1. Ba2BiSbO6 [C2/m, No. 12], H interstitial: HSE06 (-1/+1) thermodynamic transition level above the valence band edge 2.43 eV, (-1/+1) thermodynamic transition level below the conduction band edge 0.38 eV
2. LaSbO4 [P2_1/c, No. 14], W atom occupying a Sb lattice site: DD-RSH-CAM (0/+1) thermodynamic transition level above the valence band edge 4.52 eV, (-1/0) thermodynamic transition level above the valence band edge 6.08 eV
3. MgGeTeO6 [P-31c, No. 163], Li atom occupying a Mg lattice site: HSE06 (remark: further charges may be stable) (-1/0) thermodynamic transition level above the valence band edge 0.81 eV, (-1/0) thermodynamic transition level below the conduction band edge 3.92 eV
4. Cs2ZrF6 [P-3m1, No. 164], Ba atom occupying a Cs lattice site: r²SCAN with HSE06 band edges (remark: further charges may be stable) (0/+1) thermodynamic transition level above the valence band edge 7.11 eV, (0/+1) thermodynamic transition level below the conduction band edge 2.10 eV
5. SrAgP [P6_3/mmc, No. 194], S atom occupying a P lattice site: r²SCAN with HSE06 band edges (0/+1) thermodynamic transition level above the valence band edge 0.89 eV, (0/+1) thermodynamic transition level below the conduction band edge 0.00 eV
6. β-Ga2O3 [C2/m], N on O's site next to Ti on Ga's site: HSE06 (remark: N_O–Ti_Ga(+4) may not be converged) (+2/+4) thermodynamic transition level above the valence band edge 0.55 eV, (+2/+4) thermodynamic transition level below the conduction band edge 3.64 eV
7. Sr3ScP3 [P21/c], interstitial H: DD-RSH-CAM (-1/+1) thermodynamic transition level above the valence band edge 1.55 eV, (-1/+1) thermodynamic transition level below the conduction band edge 1.13 eV
8. m-ZrO2, pair made of a Ga atom occupying a Zr lattice site and a N atom occupying an O lattice site: PBE0 (+3/+4) thermodynamic transition level above the valence band edge 1.25 eV, (+2/+3) thermodynamic transition level above the valence band edge 1.88 eV, (-2/+2) thermodynamic transition level above the valence band edge 2.78 eV
9. BaLa2O4 [Fd-3m, No. 227], H interstitial: r²SCAN with HSE06 band edges (-1/+1) thermodynamic transition level above the valence band edge 3.37 eV, (-1/+1) thermodynamic transition level below the conduction band edge 1.47 eV
10. GaSe [C2/m, No. 12], Cl atom occupying a Se lattice site, Wyckoff 4i, at 0.04 0 0.33 in direct coordinates: r²SCAN+rVV10 with HSE06 band edges (-1/+1) thermodynamic transition level above the valence band edge 1.52 eV, (-1/+1) thermodynamic transition level below the conduction band edge 0.64 eV
11. alpha-Ge3N4, antisite N on the Ge sublattice, Wyckoff 6c, x = 0.08, y = 0.51, z = 0: HSE06 (remark: further charges may be stable) (0/+1) thermodynamic transition level above the valence band edge 0.82 eV, (0/+1) thermodynamic transition level below the conduction band edge 2.98 eV, (-1/0) thermodynamic transition level above the valence band edge 2.45 eV, (-1/0) thermodynamic transition level below the conduction band edge 1.34 eV
12. ZnGaAsS [R3m], As on S's site: HSE06 (-1/0) thermodynamic transition level above the valence band edge 0.04 eV, (-1/0) thermodynamic transition level below the conduction band edge 1.87 eV